Computed values

Compound	Symmetry	System	Method	Work function [eV]
(110)-oriented BaPt2Sb2 surface	#12	d_slab = 19.1 Å	DFT (r2SCAN)	3.8